rhombohedral CdCN2 (R-3m) by r²SCAN -> N NQCC (absolute value) 0.649 MHz, highest zero-field quadrupole resonance frequency of the N nuclei 0.487 MHz
rhombohedral LuCsTe2 (R-3m), (11-20) facet, film thickness 6.6 Å by HSE06 -> mean nearest-neighbour distance 3.162 angstrom, slab thickness between the outermost nuclei 5.677 angstrom, shortest nearest-neighbor distance 2.870 angstrom
InGaPSb (P3m1) by GGA-PBEsol -> V/N 27.0 Å³ per atom
tetragonal Ru3NbTaLa (I4/mmm) by GGA-PBEsol -> shear sound speed (polycrystalline) 2.440 km s⁻¹, Debye temperature from elastic constants 313.6 K